{"compound": "Mg3CuAl3Ge2", "space_group": "P-62m", "method": "r2SCAN meta-GGA", "volume per atom [Å³/atom]": 17}
{"compound": "Ru3Zn", "space_group": "P-6m2", "system": "under biaxial strain of +2% in the (10-10) plane, other dimensions fixed", "method": "r2SCAN meta-GGA", "lowest optical-branch frequency at the BZ center (negative for an imaginary mode) [1/cm]": 84.63}
{"compound": "junction between ZnTe0.6875Se0.3125 and Zn0.375Hg0.625Se, strained to Cd0.125Mg0.875Se (110)", "method": "HSE06 with spin–orbit coupling", "conduction-band offset (Zn0.375Hg0.625Se minus ZnTe0.6875Se0.3125) [eV]": -1.547, "valence-band offset (ZnTe0.6875Se0.3125 minus Zn0.375Hg0.625Se) [eV]": 0.233, "computed bandgap of ZnTe0.6875Se0.3125 [eV]": 1.850, "computed bandgap of Zn0.375Hg0.625Se [eV]": 0.536}
{"compound": "La3Au7Ge4", "space_group": "C2/m", "method": "r2SCAN meta-GGA", "volume per atom [Å³/atom]": 21}
{"compound": "LiMo2O5(AsO4)", "space_group": "Pmmn", "method": "r2SCAN with spin–orbit coupling", "spin splitting of the valence band [meV]": 0.00, "VB spin-splitting coefficient α [eV Å]": 0.00, "spin-splitting energy ΔE (CB) [meV]": 0.00, "CB spin-splitting coefficient α [eV Å]": 0.00}
{"compound": "ScAl3C3", "space_group": "P6_3/mmc", "system": "n-type carriers", "method": "r2SCAN with spin–orbit coupling", "remark": "The undoped crystal's own electrons and holes change the coefficient by 10 μV/K or more up to 10¹⁹ per cm³ at 600 K and up to 10²⁰ at 900 K, and the second set's often at heavier doping and lower temperature too. Those values hang on the gap, and on giving electrons and holes the same relaxation time. r2SCAN usually makes a gap too narrow. HSE06 gives these bands a gap of 0.74 eV", "S (600 K, doping 1e+18 cm⁻³) [μV K⁻¹]": -99, "S (600 K, doping 1e+19 cm⁻³) [μV K⁻¹]": -325, "S (600 K, doping 1e+20 cm⁻³) [μV K⁻¹]": -213, "S (600 K, doping 1e+21 cm⁻³) [μV K⁻¹]": -74}
{"compound": "Pt2AuBi8", "space_group": "C2/m", "method": "r2SCAN+rVV10", "reflectance at 450 nm [%]": 66, "reflectance at 550 nm [%]": 71, "reflectance at 633 nm [%]": 72, "reflectance at 650 nm [%]": 73}
{"compound": "Co2Si (100) deposited on KHgF3 (100)", "method": "r2SCAN+rVV10 with HSE06 band edges", "remark": "this method failed a lab check: a barrier's change between two metals on one substrate", "Ec − EF at the interface [eV]": 0.15, "EF − Ev at the interface [eV]": 2.01}
{"compound": "CuVO4", "space_group": "Imma", "system": "300 K", "method": "r2SCAN+rVV10", "median MFP of heat-carrying phonons [nm]": 14, "median group speed of heat-conducting phonon modes [km s⁻¹]": 3.9, "median phonon lifetime (heat-carrying modes) [ps]": 3.1}
{"compound": "YH2Cl", "space_group": "R-3m", "method": "r2SCAN+rVV10", "computed Eg [eV]": 2.0}
{"compound": "GaSeS", "space_group": "P1", "method": "r2SCAN+rVV10", "volume per atom [Å³/atom]": 23}
{"compound": "Ta12MoO33", "space_group": "C2", "method": "r2SCAN+rVV10", "G [GPa]": 79, "Young's modulus (Y) [GPa]": 209}
{"compound": "C13H5Cl4N2S", "space_group": "P-1", "method": "r2SCAN+rVV10", "sulfur electric field gradient (Vzz) [×10²¹ V/m²]": 18.9, "EFG asymmetry parameter η at the S site": 0.51, "size of the S NMR quadrupolar coupling CQ [MHz]": 31.7, "max. NQR freq. (S) [MHz]": 16.5}
{"compound": "Ti3MnNi2Ga3", "space_group": "P-62m", "method": "r2SCAN meta-GGA", "total magnetic moment per atom [μB per atom]": 0.1}
{"compound": "In2SeS2", "space_group": "I4_1md", "system": "300 K", "method": "r2SCAN+rVV10", "100 × F_cubic/F_harmonic at classical thermal displacements": 20, "4ph percentage of the scattering rate of heat-carrying modes": 29, "percentage of lattice thermal conductivity from wave-like tunnelling": 7}
{"compound": "oxygen interstitial at the TiSi(010)/Si(110) interface", "system": "sheet concentration of 1.59×10¹⁴ atoms/cm²", "method": "r2SCAN meta-GGA", "remark": "a nearly equal site gives another shift; an idealized interface; this method failed its lab check", "change in the conduction-band Schottky barrier with dopant segregation (doped − undoped) [eV]": 0.06}